MACE-MPA-0 (machine-learned potential) run on V3Hf2Ta3C8 (P2/m) finished: unit cell volume (16 atoms) = 170.7 Å³
PBEsol run on Li2AgTl (Fm-3m) finished: unit-cell volume (16 atoms) = 272.2 Å³